R-3c AlF3(10-14) on P3121 GeO2(10-11), fit 3
functional: r²SCAN+rVV10
shortest nearest-neighbour distance across the interface: 1.73 Å

Cu$_3$O$_4$ [No. 2]
functional: DFT (r2SCAN)
remark: the magnetic order is undecided
maximum on-site magnetic moment: 0.35 μ_B
μ$_{0M}$: 0.14 T
Fermi-level spin polarization magnitude: 63 %
FM stabilisation energy against the most favourable competing order: 0.0 meV per magnetic atom

Ti5CO2N2 [R-3m]
functional: DFT (r2SCAN)
lightness (L*): 87
a* value: -1
colour coordinate b*: 19
C* value in CIELAB color space: 19

YScCSe [No. 186]
functional: DFT (r2SCAN)
bulk modulus: 112 GPa

RbLuMnSe3 [Cmcm]
functional: hybrid DFT (HSE06)
calculated band-gap energy: 3.0 eV

NdGaO3 [Pnma]
functional: DFT (r2SCAN)
average QTAIM atomic volume of Nd: 15.6 Å^3
average QTAIM atomic volume of Ga: 6.7 Å^3
average QTAIM atomic volume of O: 11.8 Å^3

Sc$_6$O [No. 162], (2$\bar{1}$$\bar{1}$1) surface plane, terminated by 3 Sc, with O beneath
functional: DFT (r2SCAN)
WF: 3.3 eV

Ni2Ge [P63/mmc]
functional: DFT (r2SCAN)
V/N: 12 Å³/atom